GaScZn3O6 (space group R3m, no. 160) by r²SCAN -> density ρ 5.35 g cm⁻³, ΔE vs. competing phases 24 meV atom⁻¹, atomization energy per atom 4.81 eV per atom
CoHPO3·H2O (space group Pca21, no. 29) by r²SCAN+U+rVV10 -> O 2p orbital occupancy per atom 5.1, DOS-weighted average of E − E_VBM over occupied O 2p states -3.95 eV
NiCoGeO4 (space group Imma), at 600 K by r²SCAN+U -> lattice heat conductivity 13 W/mK, lattice thermal conductivity κ_pure of isotopically pure material 13 W/mK, lattice thermal conductivity κ_L for 100 nm grains 7.9 W/mK, thermal diffusivity due to phonons 3.4 mm²/s, C_V per unit volume 3.76 MJ/(m³ K), heat-capacity-weighted anharmonic linewidth (% of frequency) 2.8
Bi2Sc4AsSe (space group P2/m, no. 10) by r²SCAN -> atomic volume 23.6 Å3/atom
HfNF (space group P21/c), at 600 K by r²SCAN -> cubic anharmonic force as a percentage of the harmonic force at classical thermal displacements 17, four-phonon percentage of the total scattering rate of heat-carrying phonons 14, coherence contribution to lattice thermal conductivity in percent 18
ZrTi2Rh2In3 (space group Amm2) by r²SCAN -> reflectance at 450 nm 53 %, reflectance at 550 nm 54 %, reflectance at 633 nm 56 %, reflectance at 650 nm 58 %
Hf3N (space group P6322, no. 182), (11-20) face, film thickness 8.3 Å by PBEsol -> work function φ 3.40 eV
PbCsF5 (space group Imma, no. 74) by r²SCAN -> ΔE_hull 8 meV atom⁻¹, atomization energy per atom 3.57 eV per atom, density ρ 4.73 g cm⁻³, SOC-corrected formation energy -2.402 eV per atom
GaAlYN3 (space group Imm2, no. 44) by r²SCAN -> density ρ 5.750 g cm⁻³, mean NN distance 2.084 angstrom, lattice parameter a 3.076 angstrom, lattice parameter b 4.605 angstrom, unit-cell edge length c 9.281 angstrom, average Al-site bond length (6 nearest neighbors) 2.148 angstrom
K2LiAlP2 (space group Ibam), P vacancy by r²SCAN with HSE06 band edges -> free-to-bound emission linewidth at 300 K (hole capture in charge state 0) 0.30 eV
tetragonal CdGeAs2(110) with an orthorhombic TiSi(001) overlayer by r²SCAN+rVV10 -> closest atomic contact across the interface 2.33 angstrom, interfacial dipole energy -0.44 eV
AuPt5Fe4 (space group P4/mmm, no. 123) by r²SCAN -> ε_1 at 633 nm -1.8, optical dielectric constant (imaginary part, 633 nm) 27
Tl2NiO4 (space group Ima2) by HSE06 -> max. abs. magnetic moment per Ni atom (within atomic spheres) 1.72 μ_B
Pd9Mn2Ta (space group P4/mmm, no. 123), (113) face by r²SCAN -> work function φ 4.80 eV
RbSrFe3O6 (space group P21) by r²SCAN+U -> largest atomic magnetic moment 3.72 μ_B, magnetisation μ_0M 0.00 T, E(lowest non-FM order) − E(FM) -273 meV per magnetic atom
Zn12Cu5La2 (space group R-3m, no. 166) by r²SCAN -> reflectance at 450 nm 62 %, reflectance at 550 nm 61 %, reflectance at 633 nm 61 %, reflectance at 650 nm 62 %